Calculated properties

According to r2SCAN, niobium monosulfide (NbS) [I4₁md, No. 109] has a (ρλ)_max (worst transport axis) of 16.8 ×10⁻¹⁶ Ω m².
At the r2SCAN level, Zr₅TaN₆ [C2/m, No. 12] shows a partial DOS of Zr 4d states at EF per eV and Zr atom of 0.52, a partial DOS of Ta 5d states at EF per eV and Ta atom of 0.75 and a partial DOS of N 2p states at EF per eV and N atom of 0.12.
At the r2SCAN+rVV10 level, Ca₂SnSe₃ [P3̄m1, No. 164] (at 300 K) shows a frequency below which phonons contribute 50% of κL in 100 nm grains of 72 cm-1 and a frequency below which phonons contribute 90% of κL in 100 nm grains of 170 cm-1.
According to r2SCAN, NiPt₂Cu₅ [Pbam, No. 55] has a NN Ni–Pt separation of 2.58 Å, a NN Cu–Cu separation of 2.59 Å and a NN Ni–Cu separation of 2.59 Å.
According to rev-vdW-DF2, Mg₂Zn₃STe₄ [R3m, No. 160] (+1.5% biaxial strain in the (11-20) plane) has a calculated VBM–CBM gap of 0.89 eV.
According to HSE06+SOC, Ge/ZnSe grown on Ge(110) has a valence-band offset (Ge minus ZnSe) of 1.554 eV, a calculated energy gap of Ge of 0.716 eV and a calculated energy gap of ZnSe of 2.319 eV. In the lab, the interface of Ge with ZnSe shows a valence band offset of 1.4 eV (Ge's edge is the higher, Ge overlayer on f substrate, photoemission).
According to r2SCAN, Mg₂VPd₈ [C2/m, No. 12] has a Fermi-level density of states of 0.55 per eV per atom.
At the r2SCAN level, BaSrBiSbO₆ [R3, No. 146] shows a mean Bader basin volume V_Bader of Ba of 22.7 Å^3, a mean Bader basin volume V_Bader of Sr of 17.6 Å^3, a mean Bader basin volume V_Bader of Bi of 16.7 Å^3, a mean Bader basin volume V_Bader of Sb of 9.0 Å^3 and a mean Bader basin volume V_Bader of O of 14.5 Å^3.
At the r2SCAN+rVV10 level, amorphous Si85H8C7 at 2.114 g/cm³ (remark: a learned potential made the glass) shows a Cahill-Pohl minimum thermal conductivity at room temperature of 1.0 W/(m·K), a κ_min (Cahill-Pohl, high-T limit) of 1.2 W/(m·K), a longitudinal sound velocity of 7.22 km s⁻¹ and a transverse sound velocity of 4.36 km s⁻¹.
According to PET-OMATPES (a learned potential that was trained on r2SCAN), at its own relaxed structure and not DFT's, Ru2Si3 [Pbcn] has an enthalpy of formation of -0.60 eV atom⁻¹.
According to r2SCAN, Y₂Ag₃Al₅ [Ibam, No. 72] has a V/N of 19.7 Å^3/atom.
At the r2SCAN level, copper silver selenide (AgCuSe) [Pnma, No. 62] shows a zz component of the Ag electric-field-gradient tensor in its principal axis system of -8.34 ×10²¹ V/m², a ηQ(Ag) of 0.47, a zz component of the Cu electric-field-gradient tensor in its principal axis system of 8.71 ×10²¹ V/m², a ηQ(Cu) of 0.08, a modulus of the copper nuclear quadrupole coupling e²Qq/h of 46.3 MHz and a frequency of the uppermost Cu NQR line of 23.2 MHz.